Computed values

Q: What does HSE give for Ga1 In1 Mo2 O8 (P$\bar{3}$m1)?
A: The computed band gap is 4.10 eV.

Q: What does r²SCAN+U give for Cu3FeCmTi3O12 (R-3)?
A: The computed band gap is 0.89 eV.

Task: estimate the r²SCAN+D3(BJ)-ATM result for Ga1 In1 Lu2 N4 (Amm2).
Answer: computed band gap 1.23 eV

Q: What does HSEsol give for the (11-20) surface of PdNi3GeSi (P3m1) (5.9 Å film)?
A: The computed band gap is 0.00 eV.

Task: estimate the HSE result for Mn1 O4 Rb3 (C2).
Answer: computed band gap 3.76 eV

Task: estimate the HISS+SOC result for the Hf3 Ni2 Si4 (110) surface (C2/m) (thickness t = 10.7 Å).
Answer: computed band gap 0.00 eV

When unstrained Nb2O5 (phase not stated) is measured, the band gap is 3.48 eV.
Task: estimate the r²SCAN result for R-Nb2O5 (C2/m) (+3.6% shear strain between [010] and [001]).
Answer: computed band gap 2.72 eV

Q: What does r²SCAN give for Ca2 Ge1 P4 Pt1 (P1)?
A: The computed band gap is 0.45 eV.

Q: What does HSE06+D3(BJ) give for C$_{16}$H$_6$F$_4$N$_2$O$_2$ (P2$_1$/c) (4 GPa) (remark: doubtful: the cell isn't fully relaxed)?
A: The computed band gap is 1.63 eV.

Task: estimate the HSE result for B4 F2 Nd4 O11 (C2/c) (remark: 4f levels left out).
Answer: computed band gap 6.84 eV

Q: What does GW (G₀W₀@r²SCAN) give for Cd3(BO3)2 (Pnnm)?
A: The computed band gap is 3.84 eV.

Q: What does DD-RSH-CAM give for HfTi2Pt4Sb4 (Aem2)?
A: The computed band gap is 1.13 eV.